Formula  Space group  Case  Theory  Remark  Result
RbZnMoF6  Imma  -  r²SCAN+U  -  Curie temp. 0.22 K; TMF 0.29 K; ΘCW 0.29 K; magnon energy bandwidth 0.096 meV; spin wave stiffness parameter Dsw 0.36 meV Å²; exchange stiffness 0.00 pJ/m
Hf2N2Se  Immm  -  PET-MAD-S 1.6 (machine-learned potential)  -  lowest q = 0 optical phonon frequency ν_opt (minus sign if imaginary) 57.82 cm⁻¹; mean κ_lat (T = 300 K) 11.85 W/m·K; κl,avg (300 K, no isotope scattering) 12.16 W/m·K
AgGaAl4  P2/c  -  r2SCAN meta-GGA  -  real part of the dielectric constant at a wavelength of 633 nm -48; ε″(633 nm) 32
CaCdAsH  P63mc  +1.5% [11-20] uniaxial strain  B1WC  -  calculated direct band gap 1.965 eV; strain energy 1.147 meV/atom; σ (uniaxial, tension positive) 1.302 GPa
1T-Li2MnO2  -  -  r²SCAN+U and HSE06  -  band center of the strongest IR absorption 475 cm⁻¹; integrated IR intensity (strongest peak) 1253 km/mol; sum of IR intensities 2664 km/mol; highest polar longitudinal optical phonon frequency 689 cm⁻¹
Ni2CrV3(PO4)6  P1  -  r²SCAN+U  -  net magnetization 0.31 μB per atom
C2/m TaSb2(20-1) on I-42m Cu2CdSnTe4(101)  -  -  r²SCAN+rVV10  this method failed a lab check: work of separation  ideal work of separation 0.776 J/m²
Cu2MgSnSe4  I-42m  electrons  r²SCAN with spin–orbit coupling  The undoped crystal's own electrons and holes change the coefficient by 10 μV/K or more up to 10¹⁸ per cm³ at 600 K and up to 10¹⁹ at 900 K, and the second set's often at heavier doping and lower temperature too. Those values hang on the gap, and on giving electrons and holes the same relaxation time. r2SCAN usually makes a gap too narrow. HSE06 gives these bands a gap of 0.91 eV  thermopower at room temperature for a doping level of 1e+18 cm⁻³ -167 μV/K; thermopower at room temperature for a doping level of 1e+19 cm⁻³ -64 μV/K; thermopower at room temperature for a doping level of 1e+20 cm⁻³ -37 μV/K
ordered Sr3As0.5P1.5  Cm  -  DFT (PBEsol)  -  ρ 3.841 g/cm^3; nearest-neighbor distance averaged over all atoms 3.062 angstrom; a-axis lattice constant 15.93 angstrom; lattice parameter b 5.112 angstrom; unit-cell edge length c 8.855 angstrom; conventional unit cell angle β 123.8 deg
high-temperature BaGeO3(001) deposited on hexagonal InN(10-10)  -  -  r²SCAN+rVV10  -  ideal work of separation 1.37 J/m²; shortest distance across the interface 2.16 angstrom; dipole-induced potential shift at the interface -1.70 eV
NaHoSiO4  Pnma  -  r2SCAN meta-GGA  4f levels left out  energy above hull (E_hull) 0.0 meV/atom; ρ 5.13 g/cm^3
V8Ga  Fmmm  -  r2SCAN meta-GGA  -  formation enthalpy -0.09 eV per atom